DFT results

We ran r2SCAN+rVV10 on rubidium dysprosium zirconium sulfide (Rb$_{3}$Dy$_{3}$ZrS$_{8}$) (R-3m, No. 166) and found that its cell volume per atom is 27.8 Å³/atom.
We ran DFT (LDA) on ScFe2In (Fm-3m) (remark: doubtful) and found that its cell volume per atom is 14.1 Å³/atom.
We ran r2SCAN+rVV10+SOC on hafnium titanium telluride (Hf$_{5}$TiTe$_{6}$) (P-62m, No. 189) and found that its cell volume per atom is 22.8 Å³/atom.
We ran DFT-HSE06 on zirconium tin oxide (ZrSnO$_{4}$) (Cmmm, No. 65) (1 + 1 superlattice) and found that its cell volume per atom is 12.5 Å³/atom.